At the r2SCAN+rVV10 level, Ba$_{2}$YInS$_{5}$ [#36] shows a Ba root mean square displacement (1D RMSD) at 298 K of 0.101 Å, an Y root mean square displacement (1D RMSD) at 298 K of 0.093 Å, an In root mean square displacement (1D RMSD) at 298 K of 0.112 Å and a S root mean square displacement (1D RMSD) at 298 K of 0.102 Å. At the r²SCAN level, B2 YIn [#221] shows an Y root mean square displacement (1D RMSD) at 298 K of 0.109 Å and an In root mean square displacement (1D RMSD) at 298 K of 0.120 Å. At the r²SCAN level, scheelite-type LiBiF$_{4}$ shows a Li root mean square displacement (1D RMSD) at 298 K of 0.123 Å, a Bi root mean square displacement (1D RMSD) at 298 K of 0.095 Å and a F root mean square displacement (1D RMSD) at 298 K of 0.129 Å. At the r2SCAN+rVV10 level, Ba$_{2}$Zr$_{3}$S$_{8}$ [#12] shows a Ba root mean square displacement (1D RMSD) at 298 K of 0.118 Å, a Zr root mean square displacement (1D RMSD) at 298 K of 0.109 Å and a S root mean square displacement (1D RMSD) at 298 K of 0.117 Å. At the r²SCAN level, Ca$_{3}$GeN$_{3}$ [#148] shows a Ca root mean square displacement (1D RMSD) at 298 K of 0.080 Å, a Ge root mean square displacement (1D RMSD) at 298 K of 0.065 Å and a N root mean square displacement (1D RMSD) at 298 K of 0.083 Å. According to r²SCAN, La$_{3}$CoGaS$_{7}$ [#173] has a La root mean square displacement (1D RMSD) at 298 K of 0.095 Å, a Co root mean square displacement (1D RMSD) at 298 K of 0.104 Å, a Ga root mean square displacement (1D RMSD) at 298 K of 0.094 Å and a S root mean square displacement (1D RMSD) at 298 K of 0.097 Å. According to r2SCAN+rVV10, LiTi3S6 [P-3m1] has a Li root mean square displacement (1D RMSD) at 298 K of 0.136 Å, a Ti root mean square displacement (1D RMSD) at 298 K of 0.099 Å and a S root mean square displacement (1D RMSD) at 298 K of 0.086 Å. According to r²SCAN, LuCu$_{2}$O$_{4}$ [#15] has a Lu root mean square displacement (1D RMSD) at 298 K of 0.062 Å, a Cu root mean square displacement (1D RMSD) at 298 K of 0.064 Å and an O root mean square displacement (1D RMSD) at 298 K of 0.073 Å. According to r²SCAN, L12 Cu$_{3}$Au [#221] has a Cu root mean square displacement (1D RMSD) at 298 K of 0.089 Å and an Au root mean square displacement (1D RMSD) at 298 K of 0.076 Å. According to r²SCAN, 2H-GeSi has a Ge root mean square displacement (1D RMSD) at 298 K of 0.078 Å and a Si root mean square displacement (1D RMSD) at 298 K of 0.079 Å. According to r²SCAN, rhombohedral KZn₄AsP₂ [R3̄m] has a K root mean square displacement (1D RMSD) at 298 K of 0.132 Å, a Zn root mean square displacement (1D RMSD) at 298 K of 0.134 Å, an As root mean square displacement (1D RMSD) at 298 K of 0.121 Å and a P root mean square displacement (1D RMSD) at 298 K of 0.105 Å. According to r2SCAN+rVV10, Sr$_{5}$MnS$_{6}$ [#12] has a Sr root mean square displacement (1D RMSD) at 298 K of 0.092 Å, a Mn root mean square displacement (1D RMSD) at 298 K of 0.172 Å and a S root mean square displacement (1D RMSD) at 298 K of 0.101 Å. At the r²SCAN level, Cs$_{3}$B$_{6}$H$_{12}$S$_{4}$Br [#186] shows a Cs root mean square displacement (1D RMSD) at 298 K of 0.175 Å, a B root mean square displacement (1D RMSD) at 298 K of 0.153 Å, a H root mean square displacement (1D RMSD) at 298 K of 0.215 Å, a S root mean square displacement (1D RMSD) at 298 K of 0.147 Å and a Br root mean square displacement (1D RMSD) at 298 K of 0.170 Å. At the r²SCAN level, Na2UTeO7 [Ama2] shows a Na root mean square displacement (1D RMSD) at 298 K of 0.142 Å, a U root mean square displacement (1D RMSD) at 298 K of 0.069 Å, a Te root mean square displacement (1D RMSD) at 298 K of 0.061 Å and an O root mean square displacement (1D RMSD) at 298 K of 0.101 Å. At the r2SCAN+rVV10 level, CsAuCl$_{4}$ [#15] shows a Cs root mean square displacement (1D RMSD) at 298 K of 0.212 Å, an Au root mean square displacement (1D RMSD) at 298 K of 0.166 Å and a Cl root mean square displacement (1D RMSD) at 298 K of 0.211 Å. At the r2SCAN+rVV10 level, CaMgTe$_{2}$ [#166] shows a Ca root mean square displacement (1D RMSD) at 298 K of 0.110 Å, a Mg root mean square displacement (1D RMSD) at 298 K of 0.127 Å and a Te root mean square displacement (1D RMSD) at 298 K of 0.100 Å. At the r²SCAN level, Lu$_{3}$AlO$_{6}$ [#148] shows a Lu root mean square displacement (1D RMSD) at 298 K of 0.059 Å, an Al root mean square displacement (1D RMSD) at 298 K of 0.062 Å and an O root mean square displacement (1D RMSD) at 298 K of 0.070 Å. At the r2SCAN+U level, double perovskite Ba2MnMoO6 [Fm-3m] shows a Ba root mean square displacement (1D RMSD) at 298 K of 0.082 Å, a Mn root mean square displacement (1D RMSD) at 298 K of 0.074 Å, a Mo root mean square displacement (1D RMSD) at 298 K of 0.058 Å and an O root mean square displacement (1D RMSD) at 298 K of 0.095 Å. At the r2SCAN+U level, CaCrO3 [Pnma] shows a Ca root mean square displacement (1D RMSD) at 298 K of 0.078 Å, a Cr root mean square displacement (1D RMSD) at 298 K of 0.057 Å and an O root mean square displacement (1D RMSD) at 298 K of 0.074 Å. At the r²SCAN level, BaSr3Ge2 [Pmc21] shows a Ba root mean square displacement (1D RMSD) at 298 K of 0.134 Å, a Sr root mean square displacement (1D RMSD) at 298 K of 0.132 Å and a Ge root mean square displacement (1D RMSD) at 298 K of 0.122 Å. At the r2SCAN+rVV10 level, Ba$_{3}$Al$_{2}$P$_{4}$ [#15] shows a Ba root mean square displacement (1D RMSD) at 298 K of 0.118 Å, an Al root mean square displacement (1D RMSD) at 298 K of 0.094 Å and a P root mean square displacement (1D RMSD) at 298 K of 0.102 Å. At the r2SCAN+rVV10 level, CuZn(OH)$_{3}$Cl [#11] shows a Cu root mean square displacement (1D RMSD) at 298 K of 0.101 Å, a Zn root mean square displacement (1D RMSD) at 298 K of 0.106 Å, an O root mean square displacement (1D RMSD) at 298 K of 0.103 Å, a H root mean square displacement (1D RMSD) at 298 K of 0.170 Å and a Cl root mean square displacement (1D RMSD) at 298 K of 0.126 Å. According to r2SCAN+rVV10, Ba3TaAs3O [Pnma] has a Ba root mean square displacement (1D RMSD) at 298 K of 0.111 Å, a Ta root mean square displacement (1D RMSD) at 298 K of 0.090 Å, an As root mean square displacement (1D RMSD) at 298 K of 0.114 Å and an O root mean square displacement (1D RMSD) at 298 K of 0.105 Å. According to r²SCAN, G-phase Zr$_{6}$Co$_{7}$Al$_{16}$ has a Zr root mean square displacement (1D RMSD) at 298 K of 0.067 Å, a Co root mean square displacement (1D RMSD) at 298 K of 0.068 Å and an Al root mean square displacement (1D RMSD) at 298 K of 0.069 Å.